orthorhombic TeO2 in Pbcn, orthorhombic (wavelength: 193) was studied in HSE06 with independent particles, at long wavelengths, where its zero-frequency refractive index n(0) from HSE06 bands in the IPA equals 1.97 and its zero-frequency IPA birefringence from the HSE06 band structure equals 0.277. As measured, TeO2 (P41212) has a refractive index of 2.27 (at 633 nm). As measured, TeO2 (tellurite, Pbca) has a size of the birefringence of 0.35 (single crystal, at 671 nm).
Within HSE06 with independent particles, at long wavelengths, rhombohedral MnZnAl2Sb2Te2 in R3m, rhombohedral (wavelength: 248) is found to have a zero-frequency refractive index n(0) from HSE06 bands in the IPA of 2.83 and a zero-frequency IPA birefringence from the HSE06 band structure of 0.031.